First-principles data

Compound  Space group  System  Theory  Remark  Result
Zr3Cu2In3  P-62m  -  r2SCAN  -  energy above the convex hull 31 meV per atom; cohesive energy 4.34 eV/atom; N(EF) 0.73 per eV per atom; γ_bare 13.76 mJ/(mol K²); volumetric mass density 7.90 g/cm^3
(110)-oriented CrRh4 surface  I4/m, tetragonal  thickness t = 8.4 Å  PBEsol+DMFT  -  linear specific heat coefficient γ 36.275 mJ/(mol K²)
SrIrGe3  I4mm  -  r2SCAN  -  Cv(50 K) 45.0 J/(mol K); Cv(100 K) 89.0 J/(mol K); Cv(200 K) 113.5 J/(mol K); Cv(298 K) 119.5 J/(mol K); Cv(600 K) 123.5 J/(mol K); Cv(1000 K) 124.0 J/(mol K)
amorphous Si67H25C8 at 2.216 g/cm³  -  -  r²SCAN+rVV10  a learned potential made the glass; the alloy has partly unmixed  phonon contribution to the entropy at room temperature 1.96 k_B per atom; ZPE 116 meV per atom
ZrPdAuZn  F-43m, cubic  -  r2SCAN  -  energy above the convex hull 75 meV per atom; cohesive energy 4.24 eV/atom; N(EF) 0.58 per eV per atom; γ_bare 5.48 mJ/(mol K²); volumetric mass density 11.2 g/cm^3; energy of formation including the spin-orbit interaction -0.589 eV/atom
Ba3Ta2VO9  P-3m1, trigonal  -  r²SCAN+U  -  vibrational entropy S_vib at T = 50 K 26 J/(mol K); vibrational entropy S_vib at T = 100 K 94 J/(mol K); vibrational entropy S_vib at T = 200 K 232 J/(mol K); vibrational entropy S_vib at T = 298 K 344 J/(mol K); vibrational entropy S_vib at T = 600 K 574 J/(mol K); vibrational entropy S_vib at T = 1000 K 759 J/(mol K)
Sr4Mg3Rh2  C2/m  -  r2SCAN  -  energy above the convex hull 47 meV per atom; cohesive energy 2.80 eV/atom; N(EF) 0.65 per eV per atom; γ_bare 13.77 mJ/(mol K²); volumetric mass density 3.80 g/cm^3
In2Al2PAs3  P-4m2, tetragonal  -  r2SCAN  -  minimum optical phonon frequency ω_min at the Γ point (imaginary modes negative) 58.81 cm-1; isotropically averaged linear thermal expansion coefficient (TEC) at room temperature 4.805 10⁻⁶/K; Grüneisen parameter at room temperature 0.663; isobaric heat capacity at room temperature 181.28 J/(mol K); standard entropy at 298.15 K 245.44 J/(mol K)